GAM gives orthorhombic Pd6CoFe5 (space group Immm, orthorhombic) a magnetic moment per atom of 1.6 Bohr magnetons per atom.